Simulation summary

At the PET-OMat-S (machine-learned potential) level, Cr3Ge (Pm-3m, cubic) shows a volume of the conventional unit cell of 49.72 Å³ and a number of atoms in the cell of 4.
At the optB88-vdW level, Sr4S2BrCl3 (Cm) shows a volume of the conventional unit cell of 596.1 Å³, a number of formula units Z of 2 and a volume per atom of 29.80 Å³.
According to hybrid DFT (HSE06), LaAuTe2 (Pnnm, orthorhombic) has a volume of the conventional unit cell of 279.9 Å³ and a number of formula units Z of 2.
At the MACE-MPA-0 (machine-learned potential) level, Ag2Sb2MnSe6 (C2/m, monoclinic) shows a conventional cell volume of 540.5 Å³ and a number of atoms in the cell of 22.